Simulation summary

trigonal ordered Mg₀.₂Cd₀.₈O in P3m1, trigonal
functional: DFT-r2SCAN
cell volume: 308.2 Å³
number of atoms in the cell: 20

trigonal Mn₂ZrS₆ in P-3m1, trigonal
functional: r2SCAN+rVV10
cell volume (9 atoms): 177.4 Å³
volume per atom: 19.71 Å³

trigonal LiMg₃IrPtGa₂ in P3m1, trigonal
functional: r2SCAN+rVV10
cell volume: 134.9 Å³
number of formula units Z: 1

Cd15Ga16SnO16N16 in P1
functional: DFT-HSE06
cell volume (Z = 1): 862.7 Å³

tetragonal Ca₂Pt₄AgSn₃ in P-4m2, tetragonal
functional: DFT-r2SCAN
cell volume: 215.1 Å³
number of atoms in the cell: 10

KPdScCl6 in P312
functional: r2SCAN+rVV10
cell volume (9 atoms): 245.5 Å³
volume per atom: 27.28 Å³

tetragonal Nb₃W₅ in P4/mmm, tetragonal
functional: DFT-HSE06
cell volume: 131.5 Å³
number of formula units Z: 1

cubic Li₂IrGe in F-43m, cubic
functional: DFT-PBEsol
cell volume: 204.8 Å³
number of formula units Z: 4